Within HSE06, AgHg2GaS4 [No. 121] (+1% biaxial strain in the (001) plane) is found to have a strain perpendicular to the (001) plane of -1.456 %.